Computed values

Q: What does HSE give for K6IBr5 in C2/m?
A: The calculated least direct gap is 5.34 eV, the calculated band gap with spin-orbit coupling is 5.09 eV and the calculated least direct gap with spin-orbit coupling is 5.09 eV.

Task: estimate the HSE result for Cs3AtO4 in Imm2.
Answer: calculated least direct gap 3.21 eV, calculated band gap with spin-orbit coupling 3.02 eV and calculated least direct gap with spin-orbit coupling 3.05 eV